{"formula": "LiNRh", "sg": "No. 187", "xc": "DFT (PBEsol)", "conventional cell volume [Å³]": 35.16, "number of atoms in the cell": 3}
{"formula": "Cs2HgSiSe4", "sg": "I-4", "xc": "HSE06 hybrid DFT", "unit cell volume [Å³]": 548.5, "number of formula units Z": 2}
{"formula": "SrYO2", "sg": "R-3m", "xc": "r2SCAN meta-GGA", "conventional cell volume (hexagonal axes) [Å³]": 182.5, "number of atoms in the cell": 12, "volume per atom [Å³]": 15.21}
{"formula": "MgSSeZn", "sg": "No. 186", "xc": "WC", "cell volume [Å³]": 180.0, "number of formula units Z": 2}
{"formula": "N2Zn", "sg": "No. 139", "xc": "DFT (PBEsol)", "unit cell volume [Å³]": 100.2, "number of atoms in the cell": 6}
{"formula": "BrHSTl2", "sg": "No. 11", "xc": "DFT-LDA", "cell volume (10 atoms) [Å³]": 240.7}
{"formula": "CdMgSe3Zn", "sg": "No. 44", "xc": "DFT (PBEsol)", "volume of the conventional unit cell [Å³]": 305.5, "number of atoms in the cell": 12}
{"formula": "Cd4HgO5", "sg": "No. 87", "xc": "DFT (PBEsol)", "volume of the unit cell [Å³]": 263.1, "number of formula units Z": 2}
{"formula": "TlSe-type indium(II) telluride", "xc": "r2SCAN meta-GGA", "volume of the unit cell (16 atoms) [Å³]": 533.4}
{"formula": "Hf4N2PSn", "sg": "No. 187", "xc": "r2SCAN meta-GGA", "volume of the conventional unit cell [Å³]": 125.1, "number of formula units Z": 1}
{"formula": "AlAuRh2", "sg": "No. 123", "xc": "HSE06 hybrid DFT", "cell volume V [Å³]": 57.84, "number of atoms in the cell": 4, "volume per atom [Å³]": 14.46}
{"formula": "lanthanum sulfofluoride", "sg": "No. 166", "xc": "SevenNet-0 (machine-learned potential)", "volume of the unit cell (hexagonal axes) [Å³]": 419.3, "number of formula units Z": 6}
{"formula": "FeIrPt6", "sg": "No. 139", "xc": "DFT (PBEsol)", "unit cell volume (16 atoms) [Å³]": 232.7}
{"formula": "Bi2H2STe", "sg": "No. 164", "xc": "MS1", "unit cell volume (6 atoms) [Å³]": 114.2}
{"formula": "NbTi", "sg": "No. 129", "xc": "r2SCAN meta-GGA", "cell volume V [Å³]": 70.29, "number of formula units Z": 2}
{"formula": "FLa8P3Se4", "sg": "No. 166", "xc": "r2SCAN+rVV10", "unit cell volume (hexagonal axes, Z = 3) [Å³]": 1291}